Task: estimate the DFT (LDA) result for ordered ZnS0.6Se0.4 [No. 8].
Answer: electron effective mass 0.12 electron masses

Task: estimate the r²SCAN+rVV10 result for CoLa7Cl12 [No. 148].
Answer: electron effective mass 12.00 electron masses

Q: What does r²SCAN+rVV10 give for La6IrCl11 [C2/m]?
A: The electron effective mass is 6.10 electron masses.

Q: What does DFT (r2SCAN) give for SnTiPb2O6 [No. 225]?
A: The electron effective mass is 0.30 electron masses.

Q: What does DFT (r2SCAN) give for CuCaSbSe3 [No. 11]?
A: The electron effective mass is 0.33 electron masses.

Q: What does DFT (r2SCAN) give for scheelite-type ZnCaF4?
A: The electron effective mass is 0.58 electron masses.

Q: What does DFT (r2SCAN) give for potassium hexafluorotantalate(V) [No. 132]?
A: The electron effective mass is 39.00 electron masses.

Task: estimate the r²SCAN+rVV10 result for AlRbCl4 [No. 62].
Answer: electron effective mass 0.43 electron masses

Task: estimate the DFT (r2SCAN) result for Ta4Ir5P5 [I-4].
Answer: electron effective mass 0.37 electron masses

Q: What does r²SCAN+rVV10 give for C38H38O2 [P-1]?
A: The electron effective mass is 3.70 electron masses.

Q: What does r²SCAN+rVV10 give for DyLiTe2 [No. 164]?
A: The electron effective mass is 0.49 electron masses.

Q: What does DFT (r2SCAN) give for Al2AuCuO4 [No. 187]?
A: The electron effective mass is 0.79 electron masses.

Q: What does DFT-PBEsol give for Ga3In3As2P4 [No. 25]?
A: The electron effective mass is 0.05 electron masses.

Q: What does MS-B86bl give for Rb6OPo2 [P-3m1]?
A: The electron effective mass is 0.25 electron masses.

Task: estimate the r²SCAN+rVV10 result for KSbCl6 [No. 15].
Answer: electron effective mass 1.20 electron masses

Task: estimate the r²SCAN+U result for OsPaFeO6 [No. 15].
Answer: electron effective mass 1.40 electron masses